L10 FePt; PBEsol; cell volume (Z = 1): 26.79 Å³
triclinic Li$_2$NpSnCl$_8$ in P$\bar{1}$; r²SCAN+rVV10; cell volume: 319.3 Å³; number of atoms in the cell: 12
tetragonal MgZrPd$_2$ in P4/mmm; WC; cell volume (4 atoms): 68.23 Å³; volume per atom: 17.06 Å³
hexagonal TmNiIn in P$\bar{6}$2m; r2SCAN; cell volume (9 atoms): 173.2 Å³
Rb2TeCl4Br2 in I4/mmm; OFR2; cell volume: 547.8 Å³; number of atoms in the cell: 18
Ti2AlC MAX phase in P63/mmc; SevenNet-l3i5 (machine-learned potential); cell volume (Z = 2): 111.9 Å³; volume per atom: 13.99 Å³
cubic Ti$_2$C in Fd$\bar{3}$m; r2SCAN; cell volume: 642.3 Å³; number of atoms in the cell: 48
MoHfSe4 in P-3m1, no. 164; PBE+D3(BJ); cell volume: 262.2 Å³; number of atoms in the cell: 12